Simulation summary

Q: What does r2SCAN give for VMoAl (space group P3m1) (remark: metallic, and in good metals electrons carry most of the heat)?
A: The ratio of bulk to shear moduli (K/G) is 2.14, the longitudinal sound velocity vL is 6.88 km s⁻¹, the shear wave velocity is 3.69 km s⁻¹, the Debye sound velocity vD is 4.12 km s⁻¹, the Debye temperature θD is 502 K and the amorphous limit of the lattice thermal conductivity is 1.3 W m⁻¹ K⁻¹.

Q: What does r2SCAN give for TlYbS2 (space group R-3m)?
A: The ratio of bulk to shear moduli (K/G) is 1.78, the longitudinal sound velocity vL is 3.42 km s⁻¹, the shear wave velocity is 1.94 km s⁻¹, the Debye sound velocity vD is 2.16 km s⁻¹, the Debye temperature θD is 219 K and the amorphous limit of the lattice thermal conductivity is 0.47 W m⁻¹ K⁻¹.